{"formula": "magnesium metasilicate (MgSiO3)", "sg": "No. 12", "case": "(1 0 0) surface, 10.3 Å thick layer", "xc": "PBEsol", "calculated band gap [eV]": 3.2, "observed": "bulk MgSiO3 (enstatite, Pbca): band gap 8.8 eV (300 K, normal-incidence specular reflectance)"}
{"formula": "ordered In0.5Ga0.5P", "sg": "No. 156", "case": "uniaxial [0001] strain of +3.6%, laterally clamped", "xc": "PBEsol", "mean distance to the nearest neighbour [Å]": 2.443, "shortest distance from Ga to its first shell of neighbours [Å]": 2.411, "longest distance from Ga to its first shell of neighbours [Å]": 2.433}